LaRuGe (space group P4/nmm, no. 129) (temperature: 1200) was studied in PET-MAD, by classical dynamics at 300 K, where its linear CTE at 300 K (MD, universal potential) equals 8.0 10⁻⁶/K.